Within r2SCAN meta-GGA, CsTm(SeO3)Cl2 (space group P21/c) is found to have a K/μ of 2.00, a longitudinal speed of sound of 3.30 km/s, a transverse speed of sound of 1.81 km/s, a mean acoustic wave velocity of 2.01 km/s, a Debye temperature (ΘD) of 206 K and a minimum lattice thermal conductivity κ_min of 0.45 W/mK.

Within r2SCAN+rVV10, CaY₂Se₄ (space group Imma, orthorhombic) is found to have an electron DOS effective mass of 0.54 mₑ, an effective density of states at the conduction band edge at 300 K of 1e+19 per cm³, an energy of the next conduction band above the lowest one of 0.09 eV, a hole effective mass mh* of 0.96 mₑ, a density-of-states mass md* for holes of 1.1 mₑ and an effective valence band density of states (300 K) of 3e+19 per cm³.

Within r2SCAN meta-GGA, In₇Sn₂ (space group P3̄1m, trigonal) is found to have a ħω_p of 9.07 eV, a root-mean-square Fermi velocity of 13.3 ×10⁵ m/s, a bulk resistivity × electron mean free path of 8.22 ×10⁻¹⁶ Ω m², an ωp,min of 9.01 eV, a maximum plasma energy ħω_p of 9.10 eV and a ρ × λ (best axis) of 8.09 ×10⁻¹⁶ Ω m².

Within r2SCAN meta-GGA, the (221) surface plane of Nb₂FeB₂ (space group P4/mbm, tetragonal) is found to have a surface energy of 3.37 J/m^2.

Within HSE06+BSE, MgZrO3 (space group R-3) (on the lattice of MgTiO3) is found to have a binding energy of the lowest zero-momentum exciton of 0.873 eV, a lowest optically allowed excitonic transition energy of 5.411 eV and a RI at 589 nm (incl. excitons) of 2.088.

Within r2SCAN meta-GGA, RbC (space group P6̄2m, hexagonal) is found to have a volume of 27.4 Å³ per atom.

Within r2SCAN+rVV10, Rb₂Na₂BaBi₂ (space group R3̄m, rhombohedral) is found to have a rubidium electric field gradient (Vzz) of -1.34 ×10²¹ V/m², an asymmetry parameter η of the Rb EFG tensor of 0.00, a size of the Rb NMR quadrupolar coupling CQ of 4.34 MHz, a frequency of the uppermost Rb NQR line of 2.17 MHz, a sodium electric field gradient (Vzz) of 0.92 ×10²¹ V/m² and an asymmetry parameter η of the Na EFG tensor of 0.00.

Rb(HF)(H₂PO₄) (space group Pna2₁, orthorhombic) was studied in r2SCAN meta-GGA, where its K/μ equals 3.39, its longitudinal speed of sound equals 3.68 km/s, its transverse speed of sound equals 1.69 km/s, its mean acoustic wave velocity equals 1.91 km/s, its Debye temperature (ΘD) equals 245 K and its minimum lattice thermal conductivity κ_min equals 0.73 W/mK.

Within r2SCAN meta-GGA, CsCuSc2S4 (space group Cmcm) is found to have a r2SCAN-calculated gap in the absence of spin-orbit effects of 1.10 eV.

Within GW (G0W0 from r2SCAN), Al₈NP₇ (space group P4̄m2, tetragonal) is found to have a computed direct band gap of 1.861 eV.

SrPdAg₄ (space group F4̄3m, cubic) was studied in r2SCAN meta-GGA, where its average interband ε₂ between 800 and 2500 nm equals 37.

Within r2SCAN meta-GGA, CsScTe₂ (space group Ama2, orthorhombic) (remark: doubtful) is found to have an electron effective mass of 2.08 mₑ.